Calculated properties

crystal	symmetry	case	method	remark	result
C15 HfCo2(211) surface	No. 227	-	r²SCAN	-	specific surface energy 2.61 J m⁻²
YGaAl2N4	Pmm2	+3.6% uniaxial strain along [010]	PBEsol	without LO-TO splitting	highest phonon wavenumber at q = 0 (without LO–TO splitting) 705 1/cm
tetragonal MoNi4Cu2Tl	No. 119	-	r²SCAN	-	area-averaged γ of the equilibrium crystal shape (ECS) 0.82 J m⁻²; largest {hkl} Wulff area fraction 68 %; flatness of the equilibrium crystal shape 4.38; elongation of the equilibrium morphology 1; sphericity of the Wulff shape 0.66; 5 nm particle formation energy 0.191 eV per atom
Cs2V2O5	C2/m	-	r²SCAN+U	-	effective mass of holes in the b direction 5.5 m0; a-axis hole mass m_h,a 6.3 m0
trigonal RbSnVCl6	No. 149	-	r²SCAN+U+rVV10	-	vanadium electric field gradient (V_zz) 6.92 ×10²¹ V/m²; electric field gradient asymmetry η at the vanadium nucleus 0.00; V quadrupolar coupling constant C_Q (absolute value) 8.69 MHz; highest V NQR frequency 1.86 MHz; chlorine electric field gradient (V_zz) -8.00 ×10²¹ V/m²; electric field gradient asymmetry η at the chlorine nucleus 0.74
monoclinic Bi3AsTe3(010) surface	No. 11	4.3 Å thick layer	PBEsol	-	calculated band gap 0.36 eV
monoclinic YZr3F15	No. 15	-	r²SCAN	-	average Bader volume of Y 11.5 Å³; average Bader volume of Zr 9.5 Å³; average Bader volume of F 14.0 Å³
tetragonal Fe2Pd3Au	No. 123	NM calculation	PBEsol	-	V/N 13.5 Å³/atom
monoclinic CoPSe	No. 14	-	r²SCAN with spin–orbit coupling	The undoped crystal's own electrons and holes change the coefficient by 10 μV/K or more up to 10¹⁹ per cm³ at 600 K and up to 10²⁰ at 900 K, and the second set's often at heavier doping and lower temperature too. Those values hang on the gap, and on giving electrons and holes the same relaxation time. r2SCAN usually makes a gap too narrow. HSE06 gives these bands a gap of 0.92 eV	Seebeck coefficient S (undoped, DOS scattering, 300 K) 475 μV/K; Seebeck coefficient S (undoped, DOS scattering, 600 K) 268 μV/K; Seebeck coefficient S (undoped, DOS scattering, 900 K) 197 μV/K
monoclinic SrPdIn	No. 12	-	PET-OMat-S (machine-learned potential)	-	lowest optical phonon frequency at Γ (imaginary shown as negative) 66.08 1/cm
BiNiRhO6	P42nm	-	r²SCAN+U	-	absolute value of the spin moment μ_S at the Ni site (SOC included) 1.65 μ_B; absolute value of the spin moment μ_S at the Rh site (SOC included) 0.81 μ_B
rutile (TiO2)	-	B incorporated on the Ti sublattice, Δμ at the growth limit of lowest defect ΔH_f	r²SCAN with HSE06 band edges	further charges may be stable	E_f(q = +3, E_F = E_VBM) 0.09 eV; E_f(q = +2, E_F = E_VBM) 0.90 eV; E_f(q = +1, E_F = E_VBM) 2.46 eV; E_f(q = -1, E_F = E_VBM) 3.09 eV